According to DFT (r2SCAN), a neutral silicon-site vacancy in Cu<sub>2</sub>SiS<sub>3</sub> (Cmc2<sub>1</sub>) (Si-rich) has a defect formation energy (no ionic relaxation) of 3.66 eV. At the r²SCAN+rVV10 level, La3ZrAs4 (Cmmm) shows an intensity reflection coefficient at 450 nm of 36 %, an intensity reflection coefficient at 550 nm of 38 %, an intensity reflection coefficient at 633 nm of 38 % and an intensity reflection coefficient at 650 nm of 37 %. At the GFN1-xTB (tight binding) level, Ge<sub>2</sub>Si<sub>5</sub>C (Pmm2) shows a lowest q = 0 optical phonon frequency ν<sub>opt</sub> (minus sign if imaginary) of 59.91 cm-1. At the r²SCAN+rVV10 shifted to the HSE06 gap level, BaCaPCl (R3m) shows a n<sub>∞</sub> of 2.30, an optical dielectric constant of 5.31, an index of refraction at 589 nm of 2.67, a static electronic birefringence of 0.034, a Δn at 589 nm of 0.180 and a lowest photon energy with direct absorption coefficient α<sub>dir</sub> ≥ 1 μm⁻¹ of 2.17 eV. According to r²SCAN+rVV10, cubic titanium carbide (100) on top of cubic cadmium selenide (100) (remark: this method failed a lab check: work of separation) has an ideal work of separation (W<sub>sep</sub>) of 0.764 J/m^2. At the r²SCAN+rVV10 level, Cs<sub>2</sub>H<sub>4</sub>TeO<sub>6</sub> (C2/c) shows a hole mass m<sub>h</sub> at 5 degrees from [10−1] of 37 m_e and a hole eff. mass (b direction) of 37 m_e. According to hybrid DFT (HSE06), the (111) face of high-pressure delta-vanadia (O termination above O and O, from the bulk band edges) has a conduction band minimum below the vacuum level of 5.98 eV. In experiments on V2O5 (Pmmn), the surface electron affinity is 6.46 eV. According to r²SCAN+rVV10, SrZnSb<sub>2</sub> (Pnma) has a solar absorptance of an opaque sample of 54 %, a visible light transmittance of a 10 nm film of 41 %, a hyperbolic spectral bandwidth Δ(ħω) of 0.00 eV and an average interband ε₂ between 800 and 2500 nm of 23. According to optB88-vdW, Sn<sub>3</sub>S<sub>5</sub>Te (P3m1) (remark: doubtful: it includes the strain energy of another functional's geometry) has a formation energy from the elements of -0.43 eV per atom. According to DFT (r2SCAN), Hf<sub>3</sub>TaNi<sub>4</sub>GaSn<sub>3</sub> (P-42m) has a volume per atom of 17.9 Å³ per atom. According to WC, tantalum diphosphide (TaP<sub>2</sub>) (Immm) has a DOS near E<sub>F</sub> (about ±0.2 eV) of 0.123 states/eV per atom. At the DFT (r2SCAN) level, CaY3Mg4 (P4/mmm) shows a Ca 3d PDOS at E<sub>F</sub> (states/eV/Ca atom) of 0.53 and an Y 4d PDOS at E<sub>F</sub> (states/eV/Y atom) of 1.17. According to r²SCAN+rVV10, triclinic C6H11AlCl2O (P-1, no. 2) has an electron effective mass m* of 1.70 m_e. According to DFT (r2SCAN), γ-copper(II) pyrovanadate has a root mean square displacement (RMSD) of O along the crystallographic a axis at 298 K of 0.106 Å, a r.m.s. amplitude of vibration of oxygen parallel to the b axis at 298 K of 0.107 Å and an O c-axis RMS displacement at 298 K of 0.109 Å. At the r²SCAN+rVV10 level, Zn2TeSe (P-4m2) shows a largest phonon frequency in the Brillouin zone of 229 cm-1, a highest zone-centre LO frequency of 229 cm-1, an average phonon frequency of 141 cm-1, a Debye temperature from the first moment of the phonon density of states of 270 K, a largest frequency gap in the phonon band structure of 0 cm-1 and an E<sub>ZPE</sub> of 26.2 meV per atom. According to DFT (r2SCAN), recoil-free γ-ray resonance absorption by tin-119 in BiPdSnO<sub>6</sub> (P-31c) has a Sn isomer shift δ (vs. CaSnO<sub>3</sub> or SnO<sub>2</sub>) of 0.28 mm/s, a Mössbauer quadrupole splitting of tin of -0.41 mm/s, an electric field gradient (EFG) V<sub>zz</sub> at tin nuclei of 4.92 ×10²¹ V/m² and a Sn quadrupolar asymmetry parameter η<sub>Q</sub> of 0.00.